Calculated properties

Within r2SCAN shifted to the HSE06 gap, K2SrHfH8 (I-4) is found to have an ordinary refractive index at 589 nm of 1.87 and a refractive index along the c axis at 589 nm of 1.88. Within r2SCAN shifted to the HSE06 gap, KAu(SeO4)2 (C2/m) is found to have a refractive index n for 589 nm light polarised at 27° to the c axis of 1.75, a nb(589 nm) of 1.98 and a principal refractive index at 589 nm (54° from a) of 2.04. Within r2SCAN shifted to the HSE06 gap+SOC, LiPbYF6 (P-31c) is found to have an ordinary refractive index at 589 nm of 1.60 and a refractive index along the c axis at 589 nm of 1.59. Within r2SCAN shifted to the HSE06 gap, Na2IrH5 (Pnma) is found to have a na(589 nm) of 2.08, a nb(589 nm) of 2.09 and a refractive index along the c axis at 589 nm of 2.03.